Calculated properties

At the r2SCAN level, Ir₃NiSr₂Ge₄ (P-4m2, #115) shows a C11 of 165 GPa, a C12 of 101 GPa, a C13 of 108 GPa, a C33 of 155 GPa and a C44 of 52.7 GPa.
At the r2SCAN level, WTa (Fd-3m, #227) shows a calculated energy band gap of 0.0 eV.
At the r2SCAN level, MgRu4Sb12 (Im-3) shows a D(EF) with spin-orbit interaction of 0.74 per eV per atom.
According to r2SCAN+rVV10, C₁₂H₈Ag₂N₄ (C2/c, #15) has a mean atoms-in-molecules (AIM) charge on Ag of 0.53 e, a mean atoms-in-molecules (AIM) charge on C of 0.30 e, a mean atoms-in-molecules (AIM) charge on N of -1.29 e and a mean atoms-in-molecules (AIM) charge on H of 0.06 e.
At the r2SCAN level, Y3Mg4Ag4 (Immm) shows a ΔEf of -0.2 eV per atom.
According to r2SCAN, AuAgScY (P4mm, #99) has a λ_dip (reflectance) of 470 nm and a reflectance at the dip of 28 %.
According to r2SCAN+rVV10, MgCaK₂Sb₂ (P-4m2, #115) has an absolute value of eQV_zz/h at the calcium nucleus of 0.496 MHz, a highest NQR transition frequency for Ca of 0.106 MHz, a magnesium electric field gradient (Vzz) of 0.66 ×10²¹ V/m², a Mg quadrupolar asymmetry parameter ηQ of 0.00, an absolute value of eQV_zz/h at the magnesium nucleus of 3.17 MHz and a highest NQR transition frequency for Mg of 0.952 MHz.
At the r2SCAN with HSE06 band edges level, Co on Cu's site in Cu3SbSe3 (Pnma) (site 4c at 0.21 0.25 0.05) shows an emission bandwidth at 300 K for hole capture by a center of charge -1 of 0.27 eV.
According to r2SCAN + SOC, electron carriers in Al₂InN₃ (Cmc2₁, #36) has a Seebeck coefficient at 300 K and a carrier concentration of 1e+18 cm⁻³ of -328 uV/K, a Seebeck coefficient at 300 K and a carrier concentration of 1e+19 cm⁻³ of -148 uV/K and a Seebeck coefficient at 300 K and a carrier concentration of 1e+20 cm⁻³ of -41 uV/K.
At the r2SCAN level, Ni3Sn (P63/mmc) (+3% uniaxial strain along [11-20], other dimensions held) shows a density of states within about 0.2 eV of the Fermi energy of 0.620 states/eV per atom, a ΔE vs. the undeformed cell of 9.107 meV per atom and a uniaxial normal stress (compression negative) of 7.607 GPa.
At the HSE06 level, Ca₃GeO (Imma, #74) ((001) plane strained biaxially by +2.25%, remaining dimensions unchanged) shows an average nearest-neighbor distance of 2.546 Å, a shortest O–neighbor distance in the first coordination shell of 2.394 Å and a largest O–ligand distance in the first coordination shell of 2.422 Å.
At the r2SCAN+rVV10 with HSE06 band edges level, the point defect V_S in C₄H₇ClN₂Na₂O₄S (Imma, #74) (in equilibrium with the host's decomposition products) shows a formation energy ΔEf with the Fermi level at the center of the bandgap of 1.79 eV.